First-principles data

compound & space group & functional & result \\
\hline
monoclinic Sn3PbO8 & #6 & GGA-PBEsol & unit cell volume 145.6 Å³; number of formula units Z 1 \\
rhombohedral Cd2YBiO6 & #146 & HISS & cell volume (hexagonal axes) 406.8 Å³; number of atoms in the cell 30 \\
hexagonal BaB2 & #194 & r²SCAN & volume of the unit cell 140.6 Å³; number of formula units Z 2 \\
MgWN2 & P-6m2 & r²SCAN & unit cell volume 195.2 Å³; number of formula units Z 5 \\
A15 Nb3Si & - & DFT-LDA & volume of the unit cell (Z = 2) 127.1 Å³; volume per atom 15.89 Å³ \\
orthorhombic RhIn3 & #62 & r²SCAN & conventional cell volume 332.5 Å³; number of formula units Z 4 \\
tetragonal CaNi4Si6 & #121 & MACE-MPA-0 (machine-learned potential) & unit cell volume 313.6 Å³; number of atoms in the cell 22 \\
tetragonal Ta2Rh2GaSb & #122 & r²SCAN & unit cell volume (24 atoms) 444.2 Å³; volume per atom 18.51 Å³ \\
cubic Pb2YNbO6 & #225 & MACE-MPA-0 (machine-learned potential) & unit cell volume (Z = 4) 606.4 Å³ \\
tetragonal Pb26TeSe27 & #139 & r²SCAN & unit-cell volume 3189 Å³; number of formula units Z 2 \\
triclinic V9Se8 & #1 & HSE & cell volume V (17 atoms) 287.0 Å³; volume per atom 16.88 Å³ \\
hexagonal MgIn2Ga6 & #191 & r²SCAN & unit cell volume 184.9 Å³; number of atoms in the cell 9 \\
cubic TeO2 & #206 & r2SCAN+rVV10 & unit cell volume (96 atoms) 1468 Å³; volume per atom 15.29 Å³ \\
tetragonal Sb2Te3 & #83 & r2SCAN+D4 & unit cell volume (Z = 2) 316.0 Å³ \\
trigonal Ba4Nb2O9 & #150 & HSEsol & unit cell volume 751.1 Å³; number of atoms in the cell 45; volume per atom 16.69 Å³ \\
trigonal SnWS3Se & #156 & vdW-DF & unit-cell volume 141.8 Å³; number of atoms in the cell 6 \\